First-principles data

Within DFT (r2SCAN), the (100) surface of Zr3AsN (Cmcm) (ending in Zr3AsN over Zr3AsN) is found to have a vacuum work function of 3.22 eV.